Formula & Theory & Remark & Result \\
\hline
LaScO₃/BaₓSr₁₋ₓTiO₃ (x = 0.5), (001) orientation, at the in-plane lattice constant of Ba₀.₅Sr₀.₅TiO₃ & a dielectric-dependent hybrid with spin–orbit coupling & - & hole barrier from the first layer into the second -0.218 eV; calculated first layer's gap 6.211 eV; calculated second layer's gap 3.286 eV \\
SrSnO₃/KₓNa₁₋ₓNbO₃ (x = 0.5), (001) orientation, at the in-plane lattice constant of Ba₀.₅Pb₀.₅Hf₀.₂₅Ti₀.₇₅O₃ & a dielectric-dependent hybrid with spin–orbit coupling & - & hole barrier from the first layer into the second -0.729 eV; calculated first layer's gap 4.445 eV; calculated second layer's gap 2.926 eV \\
In0.0625Ga0.9375P0.3125Sb0.6875/Hg0.1875Zn0.8125Se0.625Te0.375 on InP(110) & HSE06 with spin–orbit coupling & - & hole barrier from the first layer into the second 0.835 eV; calculated second layer's gap 1.373 eV \\
SrₓPb₁₋ₓTiO₃ (x = 0.5)/SrTiO₃, (001) orientation, at the in-plane lattice constant of NaTaO₃ & a dielectric-dependent hybrid with spin–orbit coupling & - & hole barrier from the first layer into the second 0.965 eV; calculated first layer's gap 2.468 eV; calculated second layer's gap 3.488 eV \\
GaAs0.6875P0.3125/GaP0.5Sb0.5 on GaAs(001) & HSE06 with spin–orbit coupling & - & hole barrier from the first layer into the second -0.478 eV; calculated first layer's gap 1.550 eV; calculated second layer's gap 1.251 eV \\
Al0.25Ga0.75N/In0.125Al0.875N on ZnO(0001) & HSE06 with spin–orbit coupling & this method failed a lab check: barrier for holes & hole barrier from the first layer into the second 0.310 eV \\
BaTiO₃/K₀.₅Ag₀.₅Ta₀.₂₅Nb₀.₇₅O₃, (001) orientation, at the in-plane lattice constant of BaTiO₃ & a dielectric-dependent hybrid with spin–orbit coupling & - & hole barrier from the first layer into the second -0.032 eV; calculated first layer's gap 3.187 eV; calculated second layer's gap 2.794 eV \\
Ba₀.₅Ca₀.₅Sn₀.₅Ti₀.₅O₃/KNbO₃, (001) orientation, at the in-plane lattice constant of SrTiO₃ & a dielectric-dependent hybrid with spin–orbit coupling & - & hole barrier from the first layer into the second -0.311 eV; calculated first layer's gap 5.146 eV; calculated second layer's gap 2.983 eV \\
Na0.5Ag0.5Ta0.5Nb0.5O3/PbHf0.25Ti0.75O3 on PbHf0.25Ti0.75O3(001) & a dielectric-dependent hybrid with spin–orbit coupling & - & hole barrier from the first layer into the second -0.523 eV; calculated first layer's gap 3.068 eV; calculated second layer's gap 2.509 eV \\
LaScO₃/KTaₓSb₁₋ₓO₃ (x = 0.5), (001) orientation, at the in-plane lattice constant of GdScO₃ & a dielectric-dependent hybrid with spin–orbit coupling & - & hole barrier from the first layer into the second 0.583 eV; calculated first layer's gap 6.21 eV; calculated second layer's gap 5.16 eV \\
CdₓMg₁₋ₓS (x = 0.9375)/InAs₁₋ₓPₓ (x = 0.8125), (110) orientation, at the in-plane lattice constant of InP & HSE06 with spin–orbit coupling & - & hole barrier from the first layer into the second -1.106 eV; calculated first layer's gap 2.189 eV; calculated second layer's gap 1.180 eV \\
β-Al₀.₂₅In₀.₂₅Ga₁.₅O₃/β-AlInₓGa₁₋ₓO₃ (x = 0.5), (010) orientation, at the in-plane lattice constant of β-In₀.₂₅Ga₁.₇₅O₃ & a dielectric-dependent hybrid with spin–orbit coupling & this method failed a lab check: barrier for holes & hole barrier from the first layer into the second 0.0669 eV \\
KTaO₃/CaZrₓHf₁₋ₓO₃ (x = 0.25), (001) orientation, at the in-plane lattice constant of CaZr₀.₂₅Hf₀.₇₅O₃ & a dielectric-dependent hybrid with spin–orbit coupling & - & hole barrier from the first layer into the second 0.267 eV; calculated first layer's gap 3.769 eV; calculated second layer's gap 6.508 eV \\